First-principles data

Cd4SSeTe2 (space group Cmmm)
functional: PBEsol
unit cell volume: 383.5 Å³
number of formula units Z: 2

Ag2CdSnSe4 (space group I-42m)
functional: GAM
unit cell volume (Z = 2): 495.0 Å³

LiMgPt3Zn intermetallic (space group P4mm)
functional: r2SCAN
unit cell volume: 84.78 Å³
number of formula units Z: 1

calcium gold antimonide (Ca2AuSb) (space group Fm-3m)
functional: r2SCAN
unit cell volume: 420.1 Å³
number of atoms in the cell: 16
volume per atom: 26.26 Å³

marcasite FeTe2 (space group Pnnm)
functional: PBE+D3
unit cell volume: 123.4 Å³
number of formula units Z: 2
volume per atom: 20.56 Å³

HgB2C8N8 (space group P-3m1)
functional: HSE06+D3
unit cell volume: 316.6 Å³
number of formula units Z: 1

yttrium scandium aluminum nitride (YScAlN3) (space group P3m1)
functional: MACE-MPA-0+D3(BJ) (machine-learned potential)
unit cell volume (6 atoms): 67.50 Å³

rubidium lithium magnesium oxide (RbLiMg3O4) (space group Cm)
functional: SevenNet-0+D3(BJ) (machine-learned potential)
unit cell volume (18 atoms): 228.9 Å³

GeW2O6 (space group P4_2/mnm)
functional: r2SCAN+U
unit cell volume: 194.8 Å³
number of formula units Z: 2

lithium dysprosium vanadium oxide (Li2DyVO4) (space group Cmmm)
functional: r2SCAN
unit cell volume (Z = 2): 159.7 Å³

B4NPSb2 (space group R3m)
functional: optB88-vdW
unit cell volume (hexagonal axes): 336.0 Å³
number of formula units Z: 3

LaCoGa2Bi intermetallic (space group P4/mmm)
functional: HSEsol
unit cell volume: 109.0 Å³
number of formula units Z: 1

iron cobalt germanide (Fe3Co4Ge) (space group R-3m)
functional: r2SCAN
unit cell volume (hexagonal axes): 277.2 Å³
number of formula units Z: 3
volume per atom: 11.55 Å³

Rb2ScInI4Br2 (space group P-1)
functional: PBEsol
unit cell volume (10 atoms): 400.9 Å³

cesium strontium antimonide (CsSrSb) (space group P4/nmm)
functional: r2SCAN
unit cell volume (6 atoms): 290.6 Å³

barium tin oxide (BaSn2O3) (space group C2/c)
functional: HSE06
unit cell volume: 504.0 Å³
number of atoms in the cell: 24

rubidium potassium thorium chloride (RbKThCl6) (space group P-31c)
functional: r2SCAN+rVV10
unit cell volume: 644.4 Å³
number of formula units Z: 2

Zr3ZnIn2 intermetallic (space group P4/mmm)
functional: LDA
unit cell volume (Z = 1): 117.4 Å³

nickel aluminum arsenide (Ni4AlAs3) (space group P-6m2)
functional: r2SCAN
unit cell volume: 111.4 Å³
number of formula units Z: 1

ordered Hf0.5Zr0.5IrCoCd (space group P-4m2)
functional: HSE06
unit cell volume: 127.2 Å³
number of atoms in the cell: 8

strontium magnesium tungsten oxide (Sr2MgWO6) (space group I4/m)
functional: HSE06
unit cell volume: 246.8 Å³
number of formula units Z: 2
volume per atom: 12.34 Å³

CaH4O2Br2 (space group C2/m)
functional: WC
unit cell volume: 335.5 Å³
number of atoms in the cell: 18

ZrVSn intermetallic (space group P4/nmm)
functional: PET-MAD-S 1.6 (machine-learned potential)
unit cell volume: 118.6 Å³
number of formula units Z: 2

SbI3F8 (space group P-1)
functional: r2SCAN+D3(BJ)-ATM
unit cell volume: 262.7 Å³
number of formula units Z: 1